Calculations on CuSbSe (Pmn21) with the Boltzmann equation for a metal (on r2SCAN's electron-phonon coupling, with PBEsol's spin-orbit correction) yield a mean free path of electrons at 300 K in r2SCAN, with any correction for spin-orbit coupling of 4.8 nm, a phonon-limited resistivity at 300 K in r2SCAN, with any correction for spin-orbit coupling of 51.66 μΩ cm, a resistivity at 300 K of a square wire 8 nm wide in r2SCAN, with any correction for spin-orbit coupling of 56.0 μΩ cm, a Drude lifetime of the electrons at 300 K in r2SCAN, with any correction for spin-orbit coupling of 6.4 fs, a ratio of the highest to the lowest resistivity by direction in r2SCAN, with any correction for spin-orbit coupling of 2.19 and a phonon-limited resistivity at 300 K along the best direction in r2SCAN, with any correction for spin-orbit coupling of 42.28 μΩ cm.